## tetragonal Zn4PdZr5 (P4/mmm, No. 123)
r2SCAN results
ε2^inter(3 eV): 13
ε2^inter(5 eV): 7.9